With r2SCAN, we obtain for Ca2Ti7O16 [R-3] (evaluated at temperature T = 300 K) an intragrain lattice thermal conductivity along a for a grain size of 100 nm of 2.6 W/m-K, an intragrain lattice thermal conductivity along b for a grain size of 100 nm of 2.6 W/m-K and an intragrain lattice thermal conductivity along c for a grain size of 100 nm of 3.4 W/m-K.